Calculated properties

Within HSE06, V3Re5 intermetallic (P4/mmm, no. 123) is found to have a volume of the unit cell (8 atoms) of 111.0 Å³ and a volume per atom of 13.88 Å³.

Within SevenNet-0 (machine-learned potential), Mn6CuZnN2 (manganese copper zinc nitride) (P4/mmm, no. 123) is found to have a volume of the unit cell (Z = 1) of 110.7 Å³.

Ba3CuCoVO8 (Cm, no. 8) was studied in r²SCAN+U, where its volume of the unit cell equals 427.6 Å³ and its number of atoms in the cell equals 28.

Within PBE, ScFe10Si2 (scandium iron silicide) (Immm, no. 71) is found to have a volume of the unit cell of 318.8 Å³, a number of atoms in the cell of 26 and a volume per atom of 12.26 Å³.